{"compound": "rhombohedral antimony telluride", "space_group": "R-3m, #166", "system": "point defect Sbᵢ", "method": "HSE06", "transition level above valence band (+3/-1) [eV]": 0.25, "transition level below conduction band (+3/-1) [eV]": 0.19}
{"compound": "CaRhGa₄", "space_group": "Pmma, #51", "method": "r2SCAN", "states at the Fermi level per eV per atom of its element (Ca 3d)": 0.17, "states at the Fermi level per eV per atom of its element (Rh 4d)": 0.20, "states at the Fermi level per eV per atom of its element (Ga 4s)": 0.023, "states at the Fermi level per eV per atom of its element (Ga 4p)": 0.19}
{"compound": "Ba₂EuWO₆", "space_group": "R-3, #148", "method": "r2SCAN", "sizes of spin moments (with spin-orbit coupling, Eu) [μB]": 6.40, "net spin moment (with spin-orbit coupling) [μB per formula unit]": 6.96}
{"compound": "tin dioxide (100)/aluminum arsenide (110) stack", "method": "r2SCAN+rVV10", "work of separation [J/m²]": 1.51, "shortest distance across [Å]": 1.76, "interface dipole [eV]": 0.455}
{"compound": "ordered In₀.₅Al₀.₅Se", "space_group": "C2/c, #15", "method": "PET-OMAD-S (machine-learned potential)", "bulk modulus [GPa]": 23}
{"compound": "Ca₂CoWO₆", "space_group": "P2₁/c, #14", "system": "evaluated at temperature T = 600 K", "method": "r2SCAN+U", "frequency below which heat is carried in 100 nm grains (50%) [cm-1]": 78, "frequency below which heat is carried in 100 nm grains (90%) [cm-1]": 316}
{"compound": "Zr₁₂InSn₃", "space_group": "P4/mmm, #123", "method": "r2SCAN", "unscreened plasma energy of free electrons [eV]": 3.39, "least unscreened plasma energy over polarisations [eV]": 3.16, "lowest plasmon [eV]": 15.98, "plasmonic quality −ε1/ε2 at 633 nm": 0.15, "sunlight absorbed by an opaque piece [%]": 39, "daylight through a 10 nm film [%]": 25}
{"compound": "a-Se₅₄Sb₃₄Ge₁₂", "method": "r2SCAN+rVV10", "remark": "a learned potential made the glass; this method failed its lab check; its conductivities tend to be low", "Allen-Feldman thermal conductivity at 300 K [W/(m K)]": 0.156, "thermal diffusivity at 300 K [mm²/s]": 0.118}